| compound | space group | functional | volume [A^3/atom] |
|---|---|---|---|
| scandium palladium silicide ScPdSi | P6_3/mmc | N12 | 15.8 |
| Cs2SbBr5Cl | I4mm | r2SCAN+rVV10 | 34.1 |